{"formula": "TiC", "sg": "P63mc", "xc": "r2SCAN", "cell volume (8 atoms) [Å³]": 95.25}
{"formula": "K3NbS4", "sg": "I-43m", "xc": "r2SCAN", "cell volume (16 atoms) [Å³]": 466.7, "volume per atom [Å³]": 29.17}
{"formula": "Zr2Sn", "sg": "I4/mcm", "xc": "r2SCAN+rVV10", "cell volume [Å³]": 272.3, "number of atoms in the cell": 12}
{"formula": "Co2FeAl", "sg": "Cmcm", "xc": "MACE-MPA-0 (machine-learned potential)", "cell volume [Å³]": 374.1, "number of atoms in the cell": 32}
{"formula": "CrAlC", "sg": "R-3m", "xc": "vdW-DF-cx", "cell volume (hexagonal axes, 18 atoms) [Å³]": 187.0}
{"formula": "RhCoPt2", "sg": "R-3m", "xc": "r2SCAN", "remark": "doubtful", "cell volume (hexagonal axes, 12 atoms) [Å³]": 168.8, "volume per atom [Å³]": 14.06}
{"formula": "Zn3Tl3AlGa2O12", "sg": "Cm", "xc": "PBE", "cell volume [Å³]": 528.0, "number of formula units Z": 2}
{"formula": "MnP-type RhSb", "xc": "r2SCAN", "cell volume (8 atoms) [Å³]": 149.0, "volume per atom [Å³]": 18.62}
{"formula": "Hf4Ga3", "sg": "P6/mmm", "xc": "r2SCAN", "cell volume (7 atoms) [Å³]": 129.2}
{"formula": "LiBa2AgP2", "sg": "P-6m2", "xc": "vdW-DF-cx", "cell volume (6 atoms) [Å³]": 152.8}
{"formula": "K2HgSnSe4", "sg": "I-42m", "xc": "PBE", "cell volume (16 atoms) [Å³]": 486.1, "volume per atom [Å³]": 30.38}
{"formula": "Ca2ZnSi2", "sg": "C2/m", "xc": "r2SCAN", "cell volume (20 atoms) [Å³]": 443.2}
{"formula": "C2H2BrN3", "sg": "Pbca", "xc": "r2SCAN+rVV10", "cell volume (64 atoms) [Å³]": 811.5}
{"formula": "A15 Ta3Ge", "sg": "Pm-3n", "xc": "optB88-vdW", "cell volume (8 atoms) [Å³]": 139.0}
{"formula": "Nb4ZnSi7", "sg": "C2", "xc": "r2SCAN", "cell volume [Å³]": 354.0, "number of formula units Z": 2, "volume per atom [Å³]": 14.75}
{"formula": "Mg5Be2B12", "sg": "P2/m", "xc": "PBE", "cell volume (19 atoms) [Å³]": 177.3}
{"formula": "NiAgCu2", "sg": "P4mm", "xc": "PBEsol", "cell volume [Å³]": 49.93, "number of formula units Z": 1, "volume per atom [Å³]": 12.48}
{"formula": "In4GaSb2As3", "sg": "R3m", "xc": "PBE", "cell volume (hexagonal axes) [Å³]": 940.7, "number of formula units Z": 3, "volume per atom [Å³]": 31.36}
{"formula": "Ti2WMoCo8", "sg": "P3m1", "xc": "MACE-MPA-0 (machine-learned potential)", "cell volume [Å³]": 147.8, "number of formula units Z": 1}
{"formula": "YRh2B2C", "sg": "I4/mmm", "xc": "HSE06", "cell volume [Å³]": 145.2, "number of atoms in the cell": 12}
{"formula": "HfTiAl2", "sg": "P4/mmm", "xc": "HSE06", "cell volume [Å³]": 69.94, "number of formula units Z": 1, "volume per atom [Å³]": 17.48}
{"formula": "BAlPSb", "sg": "Pmm2", "xc": "PBE", "cell volume [Å³]": 77.33, "number of formula units Z": 1}
{"formula": "Ba8NiAu2Zn", "sg": "P2/m", "xc": "r2SCAN", "cell volume [Å³]": 580.2, "number of atoms in the cell": 12}
{"formula": "CrNb11O12", "sg": "I4/mmm", "xc": "r2SCAN", "cell volume (Z = 2) [Å³]": 591.4}
{"formula": "Ag", "sg": "Fm-3m", "xc": "SCC-DFTB (tight binding)", "cell volume [Å³]": 77.06, "number of atoms in the cell": 4}
{"formula": "NbRuCu", "sg": "P63/mmc", "xc": "vdW-DF-cx", "cell volume [Å³]": 84.96, "number of formula units Z": 2}
{"formula": "HfV3Si2C6", "sg": "P3m1", "xc": "PBEsol", "cell volume (12 atoms) [Å³]": 139.1}
{"formula": "CoCrAsO6", "sg": "P42nm", "xc": "PBE", "cell volume (18 atoms) [Å³]": 168.5}
{"formula": "LaCoIr", "sg": "Imma", "xc": "LDA", "cell volume (12 atoms) [Å³]": 199.4}
{"formula": "AuPd2NiSn2", "sg": "P3m1", "xc": "PET-OMat-S (machine-learned potential)", "cell volume (Z = 1) [Å³]": 102.3}
{"formula": "brannerite-type ZnV2O6", "sg": "C2/m", "xc": "r2SCAN+U", "cell volume (Z = 2) [Å³]": 199.8}
{"formula": "Ag2ICl", "sg": "P4/mmm", "xc": "LDA", "cell volume [Å³]": 91.44, "number of formula units Z": 1, "volume per atom [Å³]": 22.86}